First-principles data

Cs2Bi2O5 [P4/mmm] was studied in r2SCAN, where its net magnetic moment μ equals 0.00 Bohr magnetons per atom.
Within r2SCAN, BaCaMn2O6 [P-62c] is found to have a net magnetic moment μ of 0.00 Bohr magnetons per atom.
Within r2SCAN+rVV10, AsSeI [P2_1/c] is found to have a net magnetic moment μ of 0.00 Bohr magnetons per atom.
CaLaN2H [Pmn21] was studied in r2SCAN+rVV10, where its net magnetic moment μ equals 0.00 Bohr magnetons per atom.
CaTiVO5 [Pmn21] was studied in r2SCAN, where its net magnetic moment μ equals 0.00 Bohr magnetons per atom.
K2(HF)3(HF2)F·H2O [C2/m] was studied in r2SCAN+rVV10, where its net magnetic moment μ equals 0.00 Bohr magnetons per atom.
Within r2SCAN+rVV10, lithium hydrogen sulfide [Ama2] is found to have a net magnetic moment μ of 0.00 Bohr magnetons per atom.
Within r2SCAN+rVV10, NaSrLaBr6 [P3] is found to have a net magnetic moment μ of 0.00 Bohr magnetons per atom.
Within vdW-DF-cx, NbO2Br [Ama2] is found to have a net magnetic moment μ of 0.00 Bohr magnetons per atom.
Within r2SCAN+rVV10, LiBiCu2O4 [P4/mmm] is found to have a net magnetic moment μ of 0.00 Bohr magnetons per atom.
Within mBJ, CaMgNi4O8 [I-4] is found to have a net magnetic moment μ of 0.29 Bohr magnetons per atom.
tantalum tetratelluride [P4/mcc] was studied in optB86b-vdW, where its net magnetic moment μ equals 0.00 Bohr magnetons per atom.